Simulation summary

* cubic Nb₆FeRh (No. 200): WC V/N 16.3 Å^3/atom
* Ba2CuN2 (I4/mmm): GGA-PBEsol V/N 20.6 Å^3/atom